CaY2InC in P4/mmm
functional: PBEsol
Poisson's ratio (Hill average): 0.221
longitudinal speed of sound in a polycrystal: 5.173 km/s
transverse speed of sound in a polycrystal: 3.097 km/s
elastic Debye temperature: 355.5 K

Ba2TaMoO6 in Fm-3m
functional: r2SCAN+U
electrons per atom (filled shells, Ba 5p): 5.9
band centre from the valence band top (filled shells, Ba 5p): -12.20 eV
electrons per atom (filled shells, Ta 5d): 2.4
band centre from the valence band top (filled shells, Ta 5d): -5.13 eV
electrons per atom (filled shells, Mo 4d): 4.0
band centre from the valence band top (filled shells, Mo 4d): -3.20 eV

cubic BaF2 (111)/rhombohedral SnSb2Te4 (0001), coincidence cell 2
functional: r2SCAN+rVV10 with HSE06 band edges
valence offset (film less substrate): -4.22 eV
conduction offset (film less substrate): 4.39 eV

BaLaMnF7 in P2_1/c, monoclinic
functional: r2SCAN+U
density: 5.19 g/cm³
energy above competing phases: 19 meV/atom

Rb4Sn2Te7 in C2, monoclinic
functional: HSE06
theoretical least direct gap: 1.75 eV

Y4W2Ge3C3 in C2/c, monoclinic
functional: r²SCAN
electrons per atom (filled shells, Y 4d): 2.1
electrons per atom (filled shells, W 5d): 4.8
band centre from the Fermi level (filled shells, W 5d): -3.28 eV
electrons per atom (filled shells, Ge 4s): 1.4
band centre from the Fermi level (filled shells, Ge 4s): -8.94 eV
electrons per atom (filled shells, Ge 4p): 2.9

C20H24Cl4N6Zn2 in P-1, triclinic
functional: r2SCAN+rVV10
electron density of states mass: 5.6 m_e
effective density of conduction states at 300 K: 3.3e+20 per cm³
distance to the next conduction band: 0.27 eV
hole mass: 6.0 m_e
hole density of states mass: 6.2 m_e
effective density of valence states at 300 K: 3.9e+20 per cm³

HfTiFe2Rh2Al2 in P-4m2, tetragonal
functional: r²SCAN
electrons per atom (filled shells, Hf 5d): 3.1
band centre from the valence band top (filled shells, Hf 5d): -3.10 eV
electrons per atom (filled shells, Ti 3d): 2.8
band centre from the valence band top (filled shells, Ti 3d): -2.44 eV
electrons per atom (filled shells, Fe 3d): 7.0
band centre from the valence band top (filled shells, Fe 3d): -1.43 eV

C10H16O5 in P1, triclinic, at 0.5 GPa
functional: HSE06+BSE
binding energy of the lowest direct exciton: 1.695 eV
energy of the lowest bright exciton: 6.031 eV
refractive index at 589 nm with excitons: 1.683

monoclinic divanadium trioxide
functional: r²SCAN
Neel temperature: 279 K
mean field temperature: 447 K
magnon bandwidth: 173 meV
fastest magnon speed: 27 km/s
expt.: Néel temperature 150 K (monoclinic, approximate, first-order transition with monoclinic distortion)

cubic Rb2PbCl6 (111) with a cubic BaF2 (111) overlayer
functional: r2SCAN+rVV10
work of separation: 0.333 J/m²
shortest distance across: 2.67 Å
interface dipole: 0.120 eV

Rh3Zn2Sb in P-3m1, trigonal, -1.6% uniaxial strain parallel to [11-20]
functional: PBEsol
remark: doubtful: a reported test of magnetic order or of stability may not show what is said of it
energy relative to the unstrained cell: -1.210 meV/atom

Zn4B6O12S in I-43m, cubic
functional: r²SCAN
powder d: 0.69 pm/V
largest d with pump and harmonic polarised alike: 0.95 pm/V
refractive index: 1.806
Miller ratio: 0.060 pm/V

SrSi2-type barium silicide, at T = 300 K
functional: r²SCAN
median free path (heat carriers): 53 nm
median speed (heat carriers): 2.5 km/s
median lifetime (heat carriers): 21 ps

ScHfNiRh in F-43m
functional: r²SCAN
absorption of a small sphere in water (400 to 700 nm): 18 μm²/μm³
absorption of a small sphere in water (700 to 1350 nm): 9.4 μm²/μm³

C20H13Br2As in P-1
functional: HSE06+D3
volume: 12.1 Å³/atom